| crystal | space group | system | measured | method | remark | ΔEf [eV per atom] |
|---|---|---|---|---|---|---|
| ZrNb3C2P2 | P3m1 | - | - | HSE | - | -1.05 |
| SeSn₃Te₂ | Cmc2₁ | - | - | r2SCAN+rVV10 | - | -0.33 |
| Am₃O₆Rb₂ | C2/m | - | - | r²SCAN | - | -2.70 |
| Ni₂Pt₃Ru₄ | C2/m | - | - | r²SCAN | - | 0.03 |
| AsCdPSr₂ | P2₁/m | - | - | GGA-PBEsol | - | -0.88 |
| defect chalcopyrite Al₂Te₄Zn | - | - | - | r2SCANh | - | -0.62 |
| Pt4Cu5Al | P-1 | - | - | r²SCAN | - | -0.38 |
| B₄CrFe₂Mg | Pmmm | - | - | SevenNet-0 (machine-learned potential) | - | -0.43 |
| Ge₅Nb₃ | C2/c | - | - | r²SCAN | - | -0.31 |
| Cr4TiSe8 | P-3m1 | - | - | SevenNet-l3i5 (machine-learned potential) | - | -0.67 |
| Cd3Zn | Fm-3m | - | - | PET-OMAD-S (machine-learned potential) | - | 0.10 |
| MoS₈Ta₂W | Pmm2 | - | - | r2SCAN+D3(BJ) | - | -1.15 |
| CoS₄Sb | C2/m | - | - | DFT-LDA | doubtful: it includes the strain energy of another functional's geometry | -0.41 |
| Al₈HfY₃ | R3m | - | - | r²SCAN | - | -0.54 |
| AgGeO₅Ta | C2/c | - | - | r²SCAN | - | -2.07 |
| Cu₂PdSeTe₂ | C2/m | - | - | r²SCAN | - | -0.16 |
| K2YO6I | Fm-3m | - | - | BLYP | - | -1.67 |
| Au₄BiCs₄In | I4̄ | - | - | HSEsol | - | -0.22 |
| Cr₂P₂Sr | I4/mmm | - | - | r²SCAN | - | -0.81 |
| calcite-type BGaO₃ | R3̄c | - | - | r²SCAN | - | -2.33 |
| C₄H₈MoNO₃S₂ | P2₁ | - | - | r2SCAN+rVV10 | - | -0.54 |
| low-cristobalite AlPO4 | C2221 | - | AlPO4 (hexagonal, P3121): formation enthalpy -1734 kJ/mol (298.15 K) | r²SCAN | - | -2.85 |
| RhRu₃Si₄Yb₂ | P4̄m2 | - | - | r²SCAN | - | -0.94 |
| O₁₂Y₄Zr₃ | P1 | ISPIN = 1 | - | r²SCAN | - | -3.84 |